Within r2SCAN+rVV10 shifted to the HSE06 gap, Rb6HCl2F3 (C2/m) is found to have a RI (long-wavelength limit) of 1.53, an electronic contribution to the dielectric constant of 2.34, an index of refraction n for 589 nm light of 1.55, an optical birefringence (λ → ∞) of 0.011, a Δn at 589 nm of 0.013 and an Abbe no. of 42.

Mg13Sb9 (R-3m) was studied in r2SCAN+rVV10 (remark: with most of the surface rearranged), where its elongation of the equilibrium morphology equals 1 and its degree of sphericity of the equilibrium crystal habit equals 0.83.

Within HSE06 hybrid DFT, LaOsAl₄ (Pmma) (+1.2% biaxial strain in the (010) plane) is found to have a theoretical bandgap energy of 0.00 eV.

AgCuF6 (R-3) (+2.4% biaxial strain in the (11-20) plane, other dimensions held) was studied in SevenNet-0 (machine-learned potential), where its lowest zone-center optical phonon frequency (negative if imaginary) equals 20.93 cm-1.

CsGdF₄ (Pmma) was studied in r2SCAN meta-GGA, where its incompressibility equals 41 GPa.

ScAm2NbO7 (Imma) was studied in r2SCAN meta-GGA, where its total magnetic moment per atom equals 1.09 μB per atom.

Within r2SCAN meta-GGA, PtZn₂Al (Pmmn) is found to have a Vzz(Zn) of -1.87 ×10²¹ V/m², a zinc electric field gradient (EFG) asymmetry parameter of 0.09, a Zn NQCC (absolute value) of 5.51 MHz, a highest Zn NQR frequency of 1.65 MHz, a Vzz(Al) of 1.12 ×10²¹ V/m² and an aluminum electric field gradient (EFG) asymmetry parameter of 0.08.

Sc₃Fe₇Ga₂ (R-3m) was studied in r2SCAN meta-GGA (remark: metallic, and in good metals electrons carry most of the heat), where its B/G ratio equals 1.48, its longitudinal elastic wave velocity (vl) equals 5.84 km/s, its speed of sound (transverse waves) equals 3.48 km/s, its average elastic wave velocity vm equals 3.86 km/s, its Debye temperature (ΘD) equals 469 K and its theoretical minimum κL equals 1.2 W/m-K.

ErCoIn₅ (P4/mmm) was studied in r2SCAN meta-GGA, where its reflectance at 450 nm equals 62 %, its reflectance at 550 nm equals 66 %, its reflectance at 633 nm equals 59 % and its reflectance at 650 nm equals 58 %.

Within r2SCAN+U, a neutral O vacancy in CrO2 (Pnma) (site 4c at 0.46 0.25 0.3, O-rich) is found to have a formation energy before relaxation of 2.92 eV and a ΔM_tot of 2 μB.

Within GGA-PBEsol, Ba₂HFCl₂ (P-4m2) is found to have a formation energy from the elements of -2.50 eV atom⁻¹.

Within r2SCAN meta-GGA, NiCu₃ (R-3m) is found to have a volume-normalized absorption cross section of a small nanosphere in water (400–700 nm) of 21 μm²/μm³ and a volume-normalized absorption cross section of a small nanosphere in water (700–1350 nm) of 3.7 μm²/μm³.

Within r2SCAN meta-GGA, Ti₂PdCu₂Zn₂ (R-3m) is found to have a DOS at EF of 0.31 per eV per atom.

Within r2SCAN meta-GGA, Ca₂Ni₂Ge₃ (Cmcm) is found to have a reflectance at 450 nm of 41 %, a reflectance at 550 nm of 40 %, a reflectance at 633 nm of 42 % and a reflectance at 650 nm of 42 %.

the (10-11) Ti₈Al₄CN₃ surface (P-3m1) (top layer Ti, then Al, Ti, C, Ti, Al, N and Ti) was studied in r2SCAN meta-GGA, where its workfunction equals 3.61 eV.

Ba on K's site in perovskite KMgF3 (Pm-3m) (in the growth that favours it most) was studied in r2SCAN with HSE06 band edges (remark: further charges may be stable), where its defect formation energy at the valence band maximum (q = +1) equals -7.00 eV.

Sc3Ag3Au2 (P-62m) was studied in r2SCAN meta-GGA, where its ε2^inter(3 eV) equals 7.9 and its ε2^inter(5 eV) equals 6.4.

Within r2SCAN meta-GGA, KEuP₃O₉ (P-6c2) is found to have a μ0M of 0.37 T.

Y₃CuAl₅ (P-62m) was studied in r2SCAN meta-GGA, where its single-crystal elastic constant C11 equals 142 GPa, its single-crystal elastic constant C12 equals 48.8 GPa, its single-crystal elastic constant C13 equals 56.8 GPa, its single-crystal elastic constant C33 equals 137 GPa and its single-crystal elastic constant C44 equals 87.6 GPa.

Within HSE06 hybrid DFT, C₄H₈Br₂O₂Zn (P2₁/c) is found to have a theoretical direct band gap of 5.94 eV and a theoretical band gap in the presence of spin-orbit coupling of 5.84 eV.

Within r2SCAN meta-GGA, Fe₂Ge₃ (R-3c) is found to have a Weiss constant θ of -713 K.

ZnMnCrS4 (Imma) was studied in r2SCAN meta-GGA, where its average self-force constant of Zn equals 96 N/m, its average self-force constant of Mn equals 140 N/m, its average self-force constant of Cr equals 191 N/m and its average self-force constant of S equals 133 N/m.

Within r2SCAN meta-GGA, KNi₂In₉ (P6/mmm) is found to have an electron occupation of the 5p subshell per indium atom of 2.0 and a normalized first moment of the occupied In 5p projected density of states about EF of -3.57 eV.

Within r2SCAN meta-GGA, La₃MgC₄ (C2/m) is found to have an incompressibility of 76 GPa.

The Cl_O defect in O₆₃.₆₄La₁₈.₁₈Hf₁₈.₁₈ glass (mean over sites) was studied in r2SCAN meta-GGA (remark: the same calculation in HSE06 failed its lab check; a learned potential made the glass), where its (+1/0) donor level above the valence band equals 3.76 eV, its (0/-1) acceptor level above the valence band equals 3.88 eV and its (+1/-1) transition level above the valence band equals 3.82 eV.

Within r2SCAN+rVV10, CuInSe₂ (P3m1) is found to have a formation energy from the elements of -0.45 eV atom⁻¹. In the lab, CuInSe2 (I-42d) shows a formation enthalpy of -200 kJ/mol.

Within HSE06 + SOC, HfIr₃B₄ (P6₃/m) is found to have a Seebeck coefficient Sa of the undoped material at 300 K of -1 uV/K, a Seebeck coefficient Sa of the undoped material at 600 K of -5 uV/K, a Seebeck coefficient Sa of the undoped material at 900 K of -11 uV/K, a Seebeck tensor component Scc at 300 K without doping of 16 uV/K, a Seebeck tensor component Scc at 600 K without doping of 14 uV/K and a Seebeck tensor component Scc at 900 K without doping of 10 uV/K.

Within r2SCAN meta-GGA, Zr₄GaGe₇ (I-4m2) is found to have a single-crystal elastic constant C11 of 231 GPa, a single-crystal elastic constant C12 of 86.4 GPa, a single-crystal elastic constant C13 of 65.0 GPa, a single-crystal elastic constant C33 of 177 GPa, a single-crystal elastic constant C44 of 83.3 GPa and a single-crystal elastic constant C66 of 112 GPa.

Within r2SCAN meta-GGA, ScFe₂BP (I4mm) is found to have an electron occupation of the 3d subshell per scandium atom of 2.0, a normalized first moment of the occupied Sc 3d projected density of states about EF of -3.03 eV, an electron occupation of the 3d subshell per iron atom of 6.7, a normalized first moment of the occupied Fe 3d projected density of states about EF of -3.02 eV, an electron occupation of the 2p subshell per boron atom of 2.9 and a normalized first moment of the occupied B 2p projected density of states about EF of -4.04 eV.

Within HSE06 hybrid DFT, pyrochlore Y₂Ge₂O₇ is found to have a theoretical direct band gap of 5.31 eV.

CsPO₂S (P-1) was studied in r2SCAN+rVV10, where its electron occupation of the 5p subshell per cesium atom equals 6.0, its centroid of the occupied Cs 5p PDOS (E_VBM = 0) equals -6.69 eV, its electron occupation of the 3p subshell per phosphorus atom equals 1.3, its centroid of the occupied P 3p PDOS (E_VBM = 0) equals -5.95 eV, its electron occupation of the 2p subshell per oxygen atom equals 4.9 and its centroid of the occupied O 2p PDOS (E_VBM = 0) equals -3.89 eV.

Within HSE06+D3, tetragonal Na3SbS4 (P-421c) is found to have a formation energy from the elements of -0.94 eV atom⁻¹.